DFT results

Crystal	Space group	Theory	Result
ZrCoNi4	F-43m	DFT (r2SCAN)	unscreened plasma frequency 3.43 eV; √⟨v_F²⟩ 3.03 ×10⁵ m/s; ρ0λ product 13.6 ×10⁻¹⁶ Ω m²; transport spin polarization -25 %
Hf4GaGe	I422	DFT (r2SCAN)	unscreened plasma frequency 3.50 eV; √⟨v_F²⟩ 3.93 ×10⁵ m/s; ρ0λ product 16.9 ×10⁻¹⁶ Ω m²; smallest intraband plasma frequency 3.04 eV; largest principal plasma frequency 4.27 eV; electrical resistivity times electron mean free path (ρ·λ) for transport along the best axis 11.2 ×10⁻¹⁶ Ω m²